Computed values

MS2 run on L12 ScPt3 (space group Pm-3m) finished: total magnetic moment per formula unit = 0.00 μB
DFT (PBEsol) run on tetragonal Ba1 Mn2 Sb2 (space group I4/mmm) (remark: in its own antiferromagnetic order) finished: total magnetic moment per formula unit = 0.00 μB
r2SCAN meta-GGA run on YRhBi (space group P-62m) finished: total magnetic moment per formula unit = 0.00 μB
DFT (PBEsol) run on trigonal Ag3 Co3 Cu3 In2 Pd1 (space group P3m1) (remark: another spin order may be lower) finished: total magnetic moment per formula unit = 4.61 μB
r²SCAN+rVV10 run on ScPtGe2As5 (space group P4/nmm) finished: total magnetic moment per formula unit = 0.00 μB
r2SCAN meta-GGA run on rhombohedral B2 Ca1 O6 Tc1 (space group R-3) finished: total magnetic moment per formula unit = 0.00 μB
r2SCAN meta-GGA run on tetragonal In1 Pd6 Sm1 (space group I4/mmm) (remark: 4f moments left out) finished: total magnetic moment per formula unit = 0.00 μB
DFT (PBE) run on hP16-tungsten triboride (space group P63/mmc) finished: total magnetic moment per formula unit = 0.00 μB
optPBE-vdW run on rhombohedral Fe1 La2 Li1 O6 (space group R-3) (remark: not the ground state) finished: total magnetic moment per formula unit = 3.0 μB
r²SCAN+U run on monoclinic Ba2 Co2 O5 (space group P21) finished: total magnetic moment per formula unit = 0.00 μB
r²SCAN+U run on V4NF5 (space group C2) finished: total magnetic moment per formula unit = 0.00 μB
r²SCAN+U run on rhombohedral Ni3 O5 Si1 (space group R-3m) finished: total magnetic moment per formula unit = 0.00 μB
DFT (PBE) run on W2BeB (space group Amm2) finished: total magnetic moment per formula unit = 0.00 μB
DFT (PBEsol) run on rhombohedral Cd1 Cr1 Te2 (space group R3m) (remark: another spin order may be lower) finished: total magnetic moment per formula unit = 4.0 μB
r²SCAN+rVV10 run on tetragonal Ag3 Te2 (space group P-421m) finished: total magnetic moment per formula unit = 0.00 μB
rVV10 run on orthorhombic Al2 Fe3 Mn1 (space group Cmmm) finished: total magnetic moment per formula unit = 1.65 μB
r²SCAN+rVV10 run on tetragonal Be2 S1 Te1 (space group I-42d) finished: total magnetic moment per formula unit = 0.00 μB
BEEF-vdW run on zircon-type ytterbium vanadate finished: total magnetic moment per formula unit = 1.00 μB
r2SCAN meta-GGA run on keatite (silicon(IV) oxide) finished: total magnetic moment per formula unit = 0.00 μB
r²SCAN+rVV10 run on Rb5S2Cl (space group P21/c) finished: total magnetic moment per formula unit = 0.00 μB
r2SCAN meta-GGA run on hexagonal N1 Sc3 (space group P63/mmc) (remark: the magnetic order is undecided) finished: total magnetic moment per formula unit = 1.0 μB
rev-vdW-DF2 run on rhombohedral Fr1 Rb1 S1 (space group R-3m) finished: total magnetic moment per formula unit = 0.00 μB
DFT (PBE) run on orthorhombic Ce1 N4 Ti2 (space group Cmcm) finished: total magnetic moment per formula unit = 0.00 μB
DFT (PBEsol) run on orthorhombic B1 Be1 Co1 (space group Pmn21) finished: total magnetic moment per formula unit = 0.00 μB
r2SCAN meta-GGA run on BaMnGe (space group P4/nmm) (remark: doubtful: it relaxed to a cell whose proportions differ from the given one's by over 8%; other calculations of this phase find no net moment) finished: total magnetic moment per formula unit = 4.12 μB
vdW-DF3-opt2 run on monoclinic WCl4 (tungsten(IV) chloride) (space group C2/m) finished: total magnetic moment per formula unit = 0.00 μB
r2SCAN meta-GGA run on orthorhombic C1 Co2 La2 Si1 (space group Immm) finished: total magnetic moment per formula unit = 0.00 μB
r2SCAN meta-GGA run on orthorhombic Ba1 In2 Te4 (space group Cccm) finished: total magnetic moment per formula unit = 0.00 μB
HSE06 hybrid DFT run on CaCo3V4O12 (space group Im-3) (remark: doubtful: the run may have ended in a false, metastable or unconverged electronic or spin state) finished: total magnetic moment per formula unit = 7.0 μB
revTPSS run on tetragonal Fe1 Mn1 Ni1 Pt1 (space group P4mm) (remark: another spin order may be lower) finished: total magnetic moment per formula unit = 7.52 μB
r2SCAN meta-GGA run on V4O7 (space group P-1) finished: total magnetic moment per formula unit = 6.00 μB
HSE06 hybrid DFT run on trigonal Ba1 Mn1 O6 W1 (space group P312) finished: total magnetic moment per formula unit = 3.00 μB